Computed values

## BaZnAs2O7 (space group P21/c)
r2SCAN meta-GGA results
As 4p electron count per atom (filled states): 1.2
arsenic 4p band centre (filled states only, valence band top at zero): -4.53 eV
O 2p electron count per atom (filled states): 5.1
oxygen 2p band centre (filled states only, valence band top at zero): -2.25 eV

## K4ScPu3O12 (space group I4/m)
r2SCAN+U results
fully spin-polarised energy range at the top of the valence band: 0.08 eV
conduction band edge splitting ΔE_c between spin channels: 0.44 eV

## Cs₂PbO₂ (space group P1̄, no. 2)
r2SCAN+rVV10 results
K_0: 22 GPa

## WNi2 (space group P6/mmm), neutral C interstitial, 36-atom cell, Ni-rich
DFT (PBEsol) results
formation energy: 0.38 eV

## NaCa₂Br₅ (space group Cmcm, no. 63)
r2SCAN+rVV10 results
electron effective mass along [100]: 0.37 m_0
electron effective mass along c: 0.41 m_0
effective mass of electrons along the crystallographic b axis: 0.41 m_0

## K2GeBr4 (space group Fdd2)
r2SCAN+rVV10 shifted to the HSE06 gap results
refractive index at 589 nm for light polarized along a: 1.98
n_b(589 nm): 1.97
index of refraction along c at a wavelength of 589 nm: 1.89

## BaSc2Te4 (space group Pnma), La on Ba's site
r2SCAN+rVV10 with HSE06 band edges results
donor level (+/0) above E_v: 1.02 eV
donor level (+/0) below E_c: 0.02 eV

## CaLa₂Mn₃O₉ (space group P3̄c1, no. 165)
r2SCAN+U results
elastic tensor component C11: 289 GPa
elastic tensor component C12: 142 GPa
elastic tensor component C13: 116 GPa
elastic tensor component C33: 305 GPa
elastic tensor component C44: 70.6 GPa
elastic tensor component C14: -19.1 GPa

## HfPdCuGa (space group F4̄3m, no. 216)
HSE06 hybrid DFT results
calculated electronic band gap: 0.00 eV

## SiTe (space group P3̄m1, no. 164), free-standing 2D crystal, layer count 4
r2SCAN+rVV10 results
remark: doubtful
energy of cleavage: 0.29 J m⁻²

## CuBSeS (space group I2₁2₁2₁, no. 24)
r2SCAN meta-GGA results
remark: signs depend on the cell's orientation
r41^el: 0.71 pm/V
r52^el: 0.74 pm/V
r63^el: 0.72 pm/V

## TaVMoCu (space group F-43m)
DFT (PBEsol) results
electronic DOS in a window of about ±0.2 eV centered on the Fermi energy: 1.135 states/eV per atom
average v_F: 2.571 10⁵ m/s
spin polarization near the Fermi level: -0.60 %
G_H: 39.33 GPa
VRH Young's modulus: 111.0 GPa
C11: 235.2 GPa